We ran WC on Mg4P2O in I4/mmm (remark: doubtful) and found that its reciprocal of the direction-averaged inverse hole effective mass is 0.552 m₀. We ran r²SCAN on Fr2AgAu5S4 in P-1 and found that its reciprocal of the direction-averaged inverse hole effective mass is 0.549 m₀, its G_VRH is 5.50 GPa, its VRH Young's modulus is 14.27 GPa, its maximum zone-centre phonon frequency ω_max of the modelled cell is 338.8 cm⁻¹, its ν (Hill average) is 0.297 and its isotropic aggregate V_P is 1.599 km/s. We ran vdW-DF-cx on AlAsO4 in I41/amd and found that its reciprocal of the direction-averaged inverse hole effective mass is 1.687 m₀. We ran r²SCAN+D3(BJ)-ATM on CsRbLi2Mg2O4 in Cm (remark: doubtful) and found that its reciprocal of the direction-averaged inverse hole effective mass is 2.762 m₀. We ran GGA-PBEsol on TlMgAlCl6 in P312 (remark: doubtful) and found that its reciprocal of the direction-averaged inverse hole effective mass is 0.713 m₀. We ran DFT-LDA on C4H4O2 in P2_1 (remark: doubtful) and found that its reciprocal of the direction-averaged inverse hole effective mass is 2.779 m₀. When C4H7BrINS2 in Cc (uniaxially strained by -3% along [100]) is calculated with rVV10, the reciprocal of the direction-averaged inverse hole effective mass is 2.177 m₀, the total energy per atom referenced to zero strain is 0.194 meV per atom and the uniaxial stress (tension positive) is -0.137 GPa. When Rb2Cd2F4BrCl in I4mm is calculated with r²SCAN+D4 (remark: doubtful), the reciprocal of the direction-averaged inverse hole effective mass is 3.203 m₀. When SrLiCuO2 in Imma (1 + 1 superlattice) is calculated with vdW-DF-C09, the reciprocal of the direction-averaged inverse hole effective mass is 0.820 m₀. We ran GGA-PBEsol on Mo2SSe2Te in Cm and found that its reciprocal of the direction-averaged inverse hole effective mass is 1.254 m₀. When Sr3AsIBr2 in P4/mmm is calculated with DFT-LDA, the reciprocal of the direction-averaged inverse hole effective mass is 0.315 m₀, the G_VRH is 20.79 GPa, the VRH Young's modulus is 52.19 GPa, the C11 is 87.20 GPa and the C12 is 7.13 GPa. We ran SCAN+rVV10 on Cs2GeClBr3 in Immm ((001) plane strained biaxially by -3%) and found that its reciprocal of the direction-averaged inverse hole effective mass is 0.118 m₀, its total energy per atom referenced to zero strain is 12.13 meV per atom and its mean biaxial stress (tension positive) is -1.874 GPa. When InAl4N5 in R-3m is calculated with r²SCAN, the reciprocal of the direction-averaged inverse hole effective mass is 0.828 m₀. When CsNa4CuO2Se in P4/mmm is calculated with GGA-PBEsol, the reciprocal of the direction-averaged inverse hole effective mass is 0.649 m₀, the G_VRH is 12.97 GPa, the VRH Young's modulus is 34.31 GPa, the C11 is 47.20 GPa and the C12 is 29.17 GPa. When RbNaTeBr4Cl2 in C2 is calculated with r²SCAN (remark: doubtful), the reciprocal of the direction-averaged inverse hole effective mass is 4.261 m₀. We ran AM05 on SrSnS2 in Pmc2_1 (remark: doubtful: the gap is so narrow that the bands may be inverted) and found that its reciprocal of the direction-averaged inverse hole effective mass is 0.088 m₀. When Bi2TeO6 in Aea2 ((001) plane strained biaxially by +0.75%) is calculated with r²SCAN, the reciprocal of the direction-averaged inverse hole effective mass is 2.943 m₀, the total energy per atom referenced to zero strain is 0.835 meV per atom and the mean biaxial stress (tension positive) is 1.702 GPa. We ran r²SCAN on Ba2SrCaTa2O9 in P-3m1 (remark: doubtful) and found that its reciprocal of the direction-averaged inverse hole effective mass is 1.470 m₀. We ran vdW-DF2 on C34H44 in P-1 (pressure: 1.5 GPa) and found that its reciprocal of the direction-averaged inverse hole effective mass is 5.704 m₀. We ran r²SCAN on BaSe2Te in P-42_1m and found that its reciprocal of the direction-averaged inverse hole effective mass is 1.190 m₀. When Ga6AlPSb6 in Imm2 is calculated with GGA-PBEsol (remark: doubtful: the gap is so narrow that the bands may be inverted), the reciprocal of the direction-averaged inverse hole effective mass is 0.188 m₀. We ran GLLB-SC on PbZn2Te3 in Imm2 and found that its reciprocal of the direction-averaged inverse hole effective mass is 0.395 m₀. When SnPb3STe2Se in Pm is calculated with optB88-vdW (remark: doubtful: the gap is so narrow that the bands may be inverted), the reciprocal of the direction-averaged inverse hole effective mass is 0.219 m₀. We ran r²SCAN on PbMg2Zn2SeTe4 in Cm and found that its reciprocal of the direction-averaged inverse hole effective mass is 0.645 m₀.